Computed values

1. Ge₄SnSe₂Te₃ [R3̄m, rhombohedral]: optPBE-vdW (remark: doubtful) hole conductivity effective mass (directional harmonic mean) 0.052 m₀
2. BaMgPO₄F [C2/c, monoclinic]: TM (remark: doubtful) hole conductivity effective mass (directional harmonic mean) 2.219 m₀
3. PbBe3TeSSe2 [Cm]: WC (remark: doubtful) hole conductivity effective mass (directional harmonic mean) 0.574 m₀
4. LiVPtHg [F-43m]: r²SCAN+rVV10 hole conductivity effective mass (directional harmonic mean) 0.303 m₀
5. SrGeH₆ [R3̄m, rhombohedral]: SCAN hole conductivity effective mass (directional harmonic mean) 0.606 m₀
6. SnGe₄Te₅ [Cm, monoclinic], +1% uniaxial strain along [100]: GGA-PBEsol (remark: doubtful) hole conductivity effective mass (directional harmonic mean) 0.081 m₀
7. BiAs₃Se₆ [P2₁/m, monoclinic], -0.75% biaxial strain in the (001) plane: r²SCAN hole conductivity effective mass (directional harmonic mean) 0.590 m₀, elastic strain energy 0.524 meV/atom, average of the two in-plane principal stresses (tension taken as positive) -0.406 GPa
8. NbRhSi [F4̄3m, cubic]: GGA-PBEsol hole conductivity effective mass (directional harmonic mean) 0.389 m₀, shear modulus (VRH average) 81.58 GPa, Young's modulus E in the Hill approximation 215.8 GPa, elastic stiffness constant C11 283.0 GPa, elastic stiffness constant C12 162.7 GPa
9. Rh₄Sb₄SeS₃ [R3, rhombohedral]: rMGGAC hole conductivity effective mass (directional harmonic mean) 0.408 m₀
10. wolframite-type MgWO₄ [P2/c, monoclinic]: r²SCAN (remark: doubtful) hole conductivity effective mass (directional harmonic mean) 3.671 m₀
11. YOF [P6₃/mmc, hexagonal]: r²SCAN (remark: doubtful) hole conductivity effective mass (directional harmonic mean) 3.068 m₀
12. LaH₂I [R3̄m, rhombohedral]: r²SCAN+D3(BJ) (remark: doubtful: two programs disagree under rev-vdW-DF2) hole conductivity effective mass (directional harmonic mean) 1.456 m₀